{"compound": "orthorhombic ditungsten carbide", "method": "DFT (r2SCAN)", "thermal expansion at 300 K (a) [ppm/K]": 6.9, "thermal expansion at 300 K (b) [ppm/K]": 3.4, "thermal expansion at 300 K (c) [ppm/K]": 4.9, "observed": "linear thermal expansion coefficient = 5.8 10⁻⁶/K (orthorhombic)"}
{"compound": "Co₃Fe₃Si₂", "space_group": "No. 160", "method": "DFT (r2SCAN)", "thermal expansion at 300 K (a) [ppm/K]": 8.5, "thermal expansion at 300 K (b) [ppm/K]": 8.5, "thermal expansion at 300 K (c) [ppm/K]": 8.3}
{"compound": "Ga₃Ta₅", "space_group": "No. 140", "method": "DFT (r2SCAN)", "thermal expansion at 300 K (a) [ppm/K]": 6.2, "thermal expansion at 300 K (b) [ppm/K]": 6.2, "thermal expansion at 300 K (c) [ppm/K]": 9.7}